Simulation summary

trigonal SrTaAsO6 [P312], electrons as charge carriers by r2SCAN+SOC => Seebeck coefficient at 900 K and a carrier concentration of 1e+18 cm⁻³ -610 μV/K, Seebeck coefficient at 900 K and a carrier concentration of 1e+19 cm⁻³ -413 μV/K, Seebeck coefficient at 900 K and a carrier concentration of 1e+20 cm⁻³ -223 μV/K, Seebeck coefficient at 900 K and a carrier concentration of 1e+21 cm⁻³ -77 μV/K
monoclinic La3Si2O8Cl [C2/c], electrons as charge carriers by r2SCAN+SOC (remark: The electrons are so heavy that they may hop rather than move in bands, which the calculation assumes) => Seebeck coefficient at 900 K and a carrier concentration of 1e+18 cm⁻³ -868 μV/K, Seebeck coefficient at 900 K and a carrier concentration of 1e+19 cm⁻³ -669 μV/K, Seebeck coefficient at 900 K and a carrier concentration of 1e+20 cm⁻³ -471 μV/K, Seebeck coefficient at 900 K and a carrier concentration of 1e+21 cm⁻³ -271 μV/K
cubic strontium hafnate, electrons as charge carriers by r2SCAN+SOC => Seebeck coefficient at 900 K and a carrier concentration of 1e+18 cm⁻³ -647 μV/K, Seebeck coefficient at 900 K and a carrier concentration of 1e+19 cm⁻³ -450 μV/K, Seebeck coefficient at 900 K and a carrier concentration of 1e+20 cm⁻³ -259 μV/K, Seebeck coefficient at 900 K and a carrier concentration of 1e+21 cm⁻³ -112 μV/K
monoclinic Ca3Al2N4 [C2/c], electrons as charge carriers by r2SCAN+SOC => Seebeck coefficient at 900 K and a carrier concentration of 1e+18 cm⁻³ -674 μV/K, Seebeck coefficient at 900 K and a carrier concentration of 1e+19 cm⁻³ -476 μV/K, Seebeck coefficient at 900 K and a carrier concentration of 1e+20 cm⁻³ -281 μV/K, Seebeck coefficient at 900 K and a carrier concentration of 1e+21 cm⁻³ -110 μV/K
cubic mercuric fluoride [Fm-3m], electrons as charge carriers by r2SCAN+SOC => Seebeck coefficient at 900 K and a carrier concentration of 1e+18 cm⁻³ -485 μV/K, Seebeck coefficient at 900 K and a carrier concentration of 1e+19 cm⁻³ -295 μV/K, Seebeck coefficient at 900 K and a carrier concentration of 1e+20 cm⁻³ -123 μV/K
orthorhombic zirconium molybdate, free holes by r2SCAN+SOC => Seebeck coefficient at 900 K and a carrier concentration of 1e+18 cm⁻³ 818 μV/K, Seebeck coefficient at 900 K and a carrier concentration of 1e+19 cm⁻³ 619 μV/K, Seebeck coefficient at 900 K and a carrier concentration of 1e+20 cm⁻³ 421 μV/K, Seebeck coefficient at 900 K and a carrier concentration of 1e+21 cm⁻³ 224 μV/K
orthorhombic LiNO3·3H2O [Cmcm], electrons as charge carriers by r2SCAN+SOC => Seebeck coefficient at 900 K and a carrier concentration of 1e+18 cm⁻³ -765 μV/K, Seebeck coefficient at 900 K and a carrier concentration of 1e+19 cm⁻³ -567 μV/K, Seebeck coefficient at 900 K and a carrier concentration of 1e+20 cm⁻³ -368 μV/K, Seebeck coefficient at 900 K and a carrier concentration of 1e+21 cm⁻³ -173 μV/K
cubic ZnHfF6 [Fm-3m], free holes by HSE06+SOC => Seebeck coefficient at 900 K and a carrier concentration of 1e+18 cm⁻³ 838 μV/K, Seebeck coefficient at 900 K and a carrier concentration of 1e+19 cm⁻³ 639 μV/K, Seebeck coefficient at 900 K and a carrier concentration of 1e+20 cm⁻³ 441 μV/K, Seebeck coefficient at 900 K and a carrier concentration of 1e+21 cm⁻³ 244 μV/K
CaCl2-type CaBr2 [Pnnm], holes by r2SCAN+SOC => Seebeck coefficient at 900 K and a carrier concentration of 1e+18 cm⁻³ 776 μV/K, Seebeck coefficient at 900 K and a carrier concentration of 1e+19 cm⁻³ 578 μV/K, Seebeck coefficient at 900 K and a carrier concentration of 1e+20 cm⁻³ 384 μV/K, Seebeck coefficient at 900 K and a carrier concentration of 1e+21 cm⁻³ 213 μV/K
triclinic Ag3Cu3P2S8 [P1], free holes by r2SCAN+SOC => Seebeck coefficient at 900 K and a carrier concentration of 1e+18 cm⁻³ 707 μV/K, Seebeck coefficient at 900 K and a carrier concentration of 1e+19 cm⁻³ 510 μV/K, Seebeck coefficient at 900 K and a carrier concentration of 1e+20 cm⁻³ 318 μV/K, Seebeck coefficient at 900 K and a carrier concentration of 1e+21 cm⁻³ 158 μV/K
tetragonal Ca3SnTe4 [P4/mmm], electrons as charge carriers by HSE06+SOC => Seebeck coefficient at 900 K and a carrier concentration of 1e+18 cm⁻³ -504 μV/K, Seebeck coefficient at 900 K and a carrier concentration of 1e+19 cm⁻³ -365 μV/K, Seebeck coefficient at 900 K and a carrier concentration of 1e+20 cm⁻³ -193 μV/K, Seebeck coefficient at 900 K and a carrier concentration of 1e+21 cm⁻³ -65 μV/K
pyrite-type MgSe2, electrons as charge carriers by r2SCAN+SOC => Seebeck coefficient at 900 K and a carrier concentration of 1e+18 cm⁻³ -779 μV/K, Seebeck coefficient at 900 K and a carrier concentration of 1e+19 cm⁻³ -581 μV/K, Seebeck coefficient at 900 K and a carrier concentration of 1e+20 cm⁻³ -383 μV/K, Seebeck coefficient at 900 K and a carrier concentration of 1e+21 cm⁻³ -192 μV/K
half-Heusler NdPdBi, electrons as charge carriers by hybrid DFT (HSE06) => Seebeck coefficient at 900 K and a carrier concentration of 1e+18 cm⁻³ 30 μV/K, Seebeck coefficient at 900 K and a carrier concentration of 1e+19 cm⁻³ -72 μV/K, Seebeck coefficient at 900 K and a carrier concentration of 1e+20 cm⁻³ -268 μV/K, Seebeck coefficient at 900 K and a carrier concentration of 1e+21 cm⁻³ -112 μV/K
tetragonal indium monoxide [I4/mmm], free holes by r2SCAN+SOC => Seebeck coefficient at 900 K and a carrier concentration of 1e+18 cm⁻³ 648 μV/K, Seebeck coefficient at 900 K and a carrier concentration of 1e+19 cm⁻³ 460 μV/K, Seebeck coefficient at 900 K and a carrier concentration of 1e+20 cm⁻³ 265 μV/K, Seebeck coefficient at 900 K and a carrier concentration of 1e+21 cm⁻³ 97 μV/K
orthorhombic SrGeSe2 [Pmc21], free holes by r2SCAN+SOC (remark: The undoped crystal's own electrons and holes change the coefficient by 10 μV/K or more up to 10¹⁸ per cm³ at 900 K, and the second set's often at heavier doping and lower temperature too. Those values hang on the gap, and on giving electrons and holes the same relaxation time. r2SCAN usually makes a gap too narrow. HSE06 gives these bands a gap of 1.07 eV) => Seebeck coefficient at 900 K and a carrier concentration of 1e+18 cm⁻³ 485 μV/K, Seebeck coefficient at 900 K and a carrier concentration of 1e+19 cm⁻³ 500 μV/K, Seebeck coefficient at 900 K and a carrier concentration of 1e+20 cm⁻³ 311 μV/K, Seebeck coefficient at 900 K and a carrier concentration of 1e+21 cm⁻³ 148 μV/K
monoclinic CuGe2P3 [Cc], electrons as charge carriers by HSE06+SOC => Seebeck coefficient at 900 K and a carrier concentration of 1e+18 cm⁻³ -286 μV/K, Seebeck coefficient at 900 K and a carrier concentration of 1e+19 cm⁻³ -348 μV/K, Seebeck coefficient at 900 K and a carrier concentration of 1e+20 cm⁻³ -190 μV/K, Seebeck coefficient at 900 K and a carrier concentration of 1e+21 cm⁻³ -108 μV/K
monoclinic ScInF4 [C2/c], free holes by r2SCAN+SOC => Seebeck coefficient at 900 K and a carrier concentration of 1e+18 cm⁻³ 694 μV/K, Seebeck coefficient at 900 K and a carrier concentration of 1e+19 cm⁻³ 496 μV/K, Seebeck coefficient at 900 K and a carrier concentration of 1e+20 cm⁻³ 300 μV/K, Seebeck coefficient at 900 K and a carrier concentration of 1e+21 cm⁻³ 117 μV/K
CsNa3Li12Ge4O16 [I4/m], holes by r2SCAN+SOC => Seebeck coefficient at 900 K and a carrier concentration of 1e+18 cm⁻³ 808 μV/K, Seebeck coefficient at 900 K and a carrier concentration of 1e+19 cm⁻³ 610 μV/K, Seebeck coefficient at 900 K and a carrier concentration of 1e+20 cm⁻³ 412 μV/K, Seebeck coefficient at 900 K and a carrier concentration of 1e+21 cm⁻³ 216 μV/K
cubic cesium hexachloroplumbate(IV) [Fm-3m], electrons as charge carriers by r2SCAN+SOC => Seebeck coefficient at 900 K and a carrier concentration of 1e+18 cm⁻³ -550 μV/K, Seebeck coefficient at 900 K and a carrier concentration of 1e+19 cm⁻³ -353 μV/K, Seebeck coefficient at 900 K and a carrier concentration of 1e+20 cm⁻³ -170 μV/K, Seebeck coefficient at 900 K and a carrier concentration of 1e+21 cm⁻³ -45 μV/K
orthorhombic BaLaAgS3 [Cmcm], free holes by HSE06+SOC => Seebeck coefficient at 900 K and a carrier concentration of 1e+18 cm⁻³ 744 μV/K, Seebeck coefficient at 900 K and a carrier concentration of 1e+19 cm⁻³ 545 μV/K, Seebeck coefficient at 900 K and a carrier concentration of 1e+20 cm⁻³ 349 μV/K, Seebeck coefficient at 900 K and a carrier concentration of 1e+21 cm⁻³ 167 μV/K
orthorhombic Cu2SiO3 [Cmc21], free holes by r2SCAN+SOC => Seebeck coefficient at 900 K and a carrier concentration of 1e+18 cm⁻³ 840 μV/K, Seebeck coefficient at 900 K and a carrier concentration of 1e+19 cm⁻³ 643 μV/K, Seebeck coefficient at 900 K and a carrier concentration of 1e+20 cm⁻³ 446 μV/K, Seebeck coefficient at 900 K and a carrier concentration of 1e+21 cm⁻³ 256 μV/K
BaHfN2 [P4/nmm], holes by r2SCAN+SOC => Seebeck coefficient at 900 K and a carrier concentration of 1e+18 cm⁻³ 762 μV/K, Seebeck coefficient at 900 K and a carrier concentration of 1e+19 cm⁻³ 564 μV/K, Seebeck coefficient at 900 K and a carrier concentration of 1e+20 cm⁻³ 368 μV/K, Seebeck coefficient at 900 K and a carrier concentration of 1e+21 cm⁻³ 185 μV/K
tetragonal Sr2ZnN2 [I4/mmm], free holes by HSE06+SOC => Seebeck coefficient at 900 K and a carrier concentration of 1e+18 cm⁻³ 740 μV/K, Seebeck coefficient at 900 K and a carrier concentration of 1e+19 cm⁻³ 542 μV/K, Seebeck coefficient at 900 K and a carrier concentration of 1e+20 cm⁻³ 344 μV/K, Seebeck coefficient at 900 K and a carrier concentration of 1e+21 cm⁻³ 153 μV/K
monoclinic SrAuScTe3 [P21/m], electrons as charge carriers by r2SCAN+SOC (remark: The undoped crystal's own electrons and holes change the coefficient by 10 μV/K or more up to 10¹⁸ per cm³ at 300 K, up to 10¹⁹ at 600 K and up to 10¹⁹ at 900 K, and the second set's often at heavier doping and lower temperature too. Those values, of which some even have their sign reversed, hang on the gap, and on giving electrons and holes the same relaxation time. r2SCAN usually makes a gap too narrow. HSE06 gives these bands a gap of 0.57 eV) => Seebeck coefficient at 900 K and a carrier concentration of 1e+19 cm⁻³ -88 μV/K, Seebeck coefficient at 900 K and a carrier concentration of 1e+20 cm⁻³ -177 μV/K, Seebeck coefficient at 900 K and a carrier concentration of 1e+21 cm⁻³ -56 μV/K